- Ru5Pt in R32: SevenNet-l3i5 (machine-learned potential) unit-cell volume (hexagonal axes) 256.2 Å³, number of atoms in the cell 18, volume per atom 14.23 Å³
- TiW6Al in R-3m, rhombohedral: hybrid DFT (HSE06) unit-cell volume (hexagonal axes) 375.0 Å³, number of atoms in the cell 24
- Ag2PuCl6 in C2/m, monoclinic: DFT-PBEsol unit-cell volume 471.6 Å³, number of atoms in the cell 18
- Ba2TiRuO6 in Fm-3m, cubic: DFT (r2SCAN) unit-cell volume (40 atoms) 510.9 Å³
- MgCd3O4 in Pm-3m, cubic: DFT-PBE unit-cell volume 102.2 Å³, number of formula units Z 1
- HfNbTaTiC4 in P-1: PET-MAD-S 1.6 (machine-learned potential) unit-cell volume 179.1 Å³, number of atoms in the cell 16
- perovskite KMgF3: r2SCAN+rVV10 unit-cell volume 62.20 Å³, number of atoms in the cell 5
- InAl4P4Sb in Imm2: DFT (r2SCAN) unit-cell volume 460.1 Å³, number of atoms in the cell 20